DFT results

According to r²SCAN+rVV10, AgBa₄Zn (No. 123) has a log moment slope with log volume of 2.80 and a hydrostatic bulk modulus of 15.8 GPa. According to r²SCAN+U shifted to the HSE06 gap, BaFeO2Br (C2/m) has a refractive index at 589 nm (nearly perpendicular to the ab plane) of 1.87, a refractive index at 589 nm (at 43° from a) of 1.99 and a refractive index at 589 nm (at 43° from b) of 2.01.